Calculated properties

- Dy$_{3}$NTe$_{3}$ (#14): r2SCAN and r2SCAN+rVV10 highest polar longitudinal frequency 586 cm-1
- Al$_{3}$Ni$_{12}$Zr (#123): DFT-r2SCAN field gradient Vzz (Zr) 0.59 ×10²¹ V/m², field gradient's asymmetry (Zr) 0.00, quadrupole coupling size (Zr) 2.51 MHz, highest NQR line (Zr) 0.752 MHz
- AlBiS$_{2}$ (#156): DFT-HSE06 computed band gap 0.0 eV
- MgCa$_{3}$C (#221): DFT-r2SCAN density 1.886 g/cm³, mean distance to the nearest neighbour 2.797 Å, lattice constant a 5.165 Å, mean distance from C to its 6 nearest neighbours 2.583 Å
- Mn4Al3As3TeSe3 (Pmn21): r2SCAN+U volume 25 Å³ per atom
- Mg$_{2}$AsO$_{4}$F (#9): DFT-r2SCAN computed band gap 4.8 eV
- CaMn(PO4)2 (C2/m): r2SCAN with spin–orbit coupling magnetic anisotropy constant 0.052 MJ/m³, magnetic anisotropy energy 0.045 meV per magnetic atom
- PaPdCsTe$_{3}$ (#11): DFT-HSE06 sizes of the largest moments within atomic spheres (Pa) 0.26 μB